DFT results

Calculations on silicon substituting for gallium at the Pt(001)/GaN(0001) interface (0.71×10¹⁴ atoms/cm²) with r²SCAN (remark: a nearly equal site gives another shift; an idealized interface; this method failed its lab check on Si and Ge) yield a shift of the electron barrier (doped less clean) of -0.35 eV.